First-principles data

In8Sb7As in Fmm2, no. 42 / DFT-PBEsol / volume of the conventional unit cell 2163 Å³ / number of formula units Z 4 / volume per atom 33.80 Å³